Computed values

Mn3Mo2Si [#166] by PBEsol (remark: without LO-TO splitting) => top optical phonon 541 cm⁻¹
ZnPtIrO6 [P-31c] by r2SCAN (remark: without LO-TO splitting) => top optical phonon 675 cm⁻¹
CuPS3 [P42/mnm] by PBEsol (remark: without LO-TO splitting) => top optical phonon 563 cm⁻¹
AlTa2 [#194] by rev-vdW-DF2 (remark: without LO-TO splitting) => top optical phonon 355 cm⁻¹
RhFeSrP2 [#119] by HSE06 (remark: without LO-TO splitting) => top optical phonon 412 cm⁻¹
Al4InP3As2 [#160] by PBEsol (remark: without LO-TO splitting) => top optical phonon 454 cm⁻¹
Fe4O5 [#63] by r2SCAN+U (remark: without LO-TO splitting) => top optical phonon 606 cm⁻¹
Mo2TaSiC4 [#156] by PBEsol (remark: without LO-TO splitting) => top optical phonon 743 cm⁻¹
rhombohedral silver fulminate (AgNCO), at 8 GPa by PBEsol (remark: without LO-TO splitting) => top optical phonon 2193 cm⁻¹
SnAuSb [#198] by PBEsol (remark: without LO-TO splitting) => top optical phonon 163 cm⁻¹
CoPtNiAl3 [P4mm] by MACE-MPA-0 (machine-learned potential) (remark: without LO-TO splitting) => top optical phonon 341 cm⁻¹
Au6TiY [#25] by SevenNet-l3i5 (machine-learned potential) (remark: without LO-TO splitting) => top optical phonon 156 cm⁻¹
SnCrS3 [#148] by r2SCAN+rVV10 (remark: without LO-TO splitting) => top optical phonon 360 cm⁻¹
Pd4Ru3Fe8Mn [#99] by MACE-MPA-0 (machine-learned potential) (remark: without LO-TO splitting) => top optical phonon 221 cm⁻¹
Ru2SeS3 [#4] by r2SCAN (remark: without LO-TO splitting) => top optical phonon 403 cm⁻¹
Cu5Pd6Ta [#65] by PET-OMAD-S (machine-learned potential) (remark: without LO-TO splitting) => top optical phonon 223 cm⁻¹